| formula | space group | system | method | remark | top zone-centre optical mode [cm^-1] |
|---|---|---|---|---|---|
| IrTiGe | P-6m2 | - | hybrid DFT (HSE06) | without LO-TO splitting | 267 |
| SnZrBa2O6 | P4/mmm | - | rigid-ion Morse (force field) | without LO-TO splitting | 846 |
| TiHf3P4 | P3m1 | at a pressure of 7.5 GPa | MACE-MPA-0 (machine-learned potential) | without LO-TO splitting | 379 |
| Sr4Ti3IrO12 | P4/m | - | r2SCAN+U | without LO-TO splitting | 825 |
| GaNiO3 | P6_3/mmc | biaxially strained by +0.5% in the (11-20) plane | SevenNet-0 (machine-learned potential) | without LO-TO splitting | 588 |
| ZnNb2 | I4/mcm | - | PET-OMat-S (machine-learned potential) | without LO-TO splitting | 270 |
| RbFr2H3 | I4/mmm | -3% (100) biaxial strain, out-of-plane dimension fixed | DFT-PBEsol | without LO-TO splitting | 684 |
| VW3CN | Imm2 | +3% (010) biaxial strain, out-of-plane dimension fixed | DFT (r2SCAN) | without LO-TO splitting | 668 |
| In2Al2AsSb3 | P-4m2 | - | DFT-PBEsol | without LO-TO splitting | 321 |
| Ta6C3N | R3 | - | PET-MAD-S 1.6 (machine-learned potential) | without LO-TO splitting | 643 |
| Ti2S2SeTe | P3m1 | - | rVV10 | without LO-TO splitting | 342 |
| ZnCdTe2 | I-42d | - | r2SCAN+rVV10 | without LO-TO splitting | 181 |
| NiCo10Fe | Pmm2 | - | DFT-PBEsol | without LO-TO splitting | 309 |
| Pt2Nb3Mo3 | R32 | - | SevenNet-0 (machine-learned potential) | without LO-TO splitting | 226 |
| Al2Pt2Ir | P-3m1 | at a pressure of 10 GPa | PET-OMAD-S (machine-learned potential) | without LO-TO splitting | 396 |
| BaMg6Ag4 | P-6m2 | - | MACE-MPA-0 (machine-learned potential) | without LO-TO splitting | 227 |